Computed values

Calculations on non-crystalline Ge24Se60S16 with r²SCAN+rVV10 (remark: a learned potential made the glass; its conductivities tend to be high) yield a Cahill-Pohl minimum thermal conductivity at 300 K of 0.25 W/(m K), a Cahill-Pohl minimum thermal conductivity at high temperature of 0.25 W/(m K), a longitudinal speed of sound of 2.12 km/s and a transverse speed of sound of 1.17 km/s.